tetragonal V₂MnB₂ (P4/mbm, No. 127) was studied in r2SCAN+DMFT at 600 K with a fixed double counting, where its light transmittance τv (metal film, thickness 10 nm, DMFT) equals 16 %, its Eg from paramagnetic DMFT optics equals 0.0 eV, its ratio of DMFT to DFT optical spectral weight up to 0.5 eV equals 93 %, its absorption coefficient at a wavelength of 5000 nm from dynamical mean-field theory equals 32.3 per μm, its 5000 nm optical reflectivity within DMFT equals 88 % and its solar absorptance αs of a planar surface (DMFT) equals 39.9 %.